DFT results

With r²SCAN+rVV10, we obtain for a tetragonal WSi2(001)/tetragonal YSi2(001) junction a W_sep of 2.58 J m-2, a shortest interatomic distance across the interface of 2.28 Å and a contact potential across the interface of 0.12 eV.
With r2SCAN, we obtain for Ge4Si5O18 (C2) an ε_∞ of 2.60, a frequency of the lowest Γ-point optical mode of 50 cm^-1 and a highest optical phonon frequency for q → 0 including the nonanalytic term of 1198 cm^-1.
With r2SCAN, we obtain for ZnCdSi2Ge2O10 (C2) a heat of formation of -2.07 eV per atom.
Calculations on Ca2Bi2Se5 (P-3m1) with HSE06 + SOC yield a thermoelectric power of the undoped crystal at 600 K with density-of-states scattering of -400 μV K⁻¹ and a thermoelectric power of the undoped crystal at 900 K with density-of-states scattering of -267 μV K⁻¹.
With r2SCAN, we obtain for a (010) slab of Ca5P8 (calcium phosphide) (C2/m) an E_surf of 0.72 J m-2.
With r2SCAN, we obtain for Sr2La2O5 (strontium lanthanum oxide) (Cmcm) a calculated smallest valence-to-conduction band separation at the same k-point of 3.62 eV.
Calculations on the Ti-Nb-Mn-Sn compound Ti3Nb2Mn6Sn (P-3m1) (j: 0.4, double counting: fixed, bands: r2scan, kelvin: 600) with r²SCAN+DMFT at 600 K with J = 0.4 eV and a fixed double counting yield a minimum of the magnetic-ion character at the VBM and at the CBM (DMFT, 0 if gapless or if the gap is set by a wide band) of 0.00 %.
With r²SCAN+rVV10, we obtain for C6H4BClFIO2 (P-1) a C 2p orbital occupancy per atom of 2.7, a centre of gravity of the occupied C 2p states with respect to the top of the valence band of -4.53 eV, a H 1s orbital occupancy per atom of 0.6, a centre of gravity of the occupied H 1s states with respect to the top of the valence band of -5.87 eV, a B 2p orbital occupancy per atom of 1.3 and a centre of gravity of the occupied B 2p states with respect to the top of the valence band of -4.84 eV.
With r2SCAN, we obtain for LaNiN (lanthanum nickel nitride) (P42/mmc) a La 5d orbital occupancy per atom of 1.8, a DOS-weighted average of E − E_F over occupied La 5d states of -2.99 eV, a La 4f orbital occupancy per atom of 0.2, a DOS-weighted average of E − E_F over occupied La 4f states of -2.32 eV, a Ni 3d orbital occupancy per atom of 8.7 and a DOS-weighted average of E − E_F over occupied Ni 3d states of -2.03 eV.
Calculations on the Ca-In compound CaIn4 (Imma) with r2SCAN yield a cell volume per atom of 26.0 Å³/atom.
With r2SCAN, we obtain for the Zr-Cu-Ru-Rh compound Zr8CuRuRh2 (I4/mmm) an electronic DOS in a window of about ±0.4 eV centered on the Fermi energy of 0.737 states/eV per atom, a frequency of the highest optical mode at Γ in the computed cell of 231.5 cm^-1 and a formation energy referenced to the P4/mmm phases of Zr4RuRh and Zr4CuRh of 1.029 meV atom⁻¹.
Calculations on BiGaSe3 (bismuth gallium selenide) (P21/m) with r²SCAN+rVV10 yield a m*_DOS (electrons) of 0.61 mₑ, a CB effective density of states at room temperature of 1.2e+19 cm^-3, an energy difference between the first and second conduction bands of 0.52 eV, a hole eff. mass of 0.69 mₑ, a density of states effective mass of holes of 1.5 mₑ and an effective density of states for holes at room temperature of 4.7e+19 cm^-3.
With r²SCAN+rVV10, we obtain for P4/mmm TiAlN2(001) [rock salt (100)] on I-43m Ca4Al6O13(100) (remark: this method failed a lab check: work of separation) a W_sep of 1.00 J m-2.
With r2SCAN, we obtain for a random alloy of SrHf0.75Ru0.25O3 (I4/mcm) (remark: The cell didn't keep the structure that is given, since the atoms of one kind of site moved 0.27 Å together, so its values are those of a distorted form) a heat of mixing of -2.1 meV atom⁻¹, an interaction parameter Ω of -0.056 eV per shared site, a net spin magnetic moment per atom of 0.10 Bohr magnetons per atom, a ρ_calc of 7.38 g/cm3 and a (V − V_Vegard)/V_Vegard of -0.1 %.
Calculations on SrNpO3 (strontium neptunium oxide) (Imma) with r²SCAN shifted to the HSE06 gap yield a refractive index n along [100] at λ = 589 nm of 2.02, a n_b(589 nm) of 2.01 and a RI at 589 nm (along c) of 2.05.
With r2SCAN, we obtain for AcAlTeO6 (P-31c) a band gap E_g neglecting spin-orbit coupling (r2SCAN) of 4.22 eV.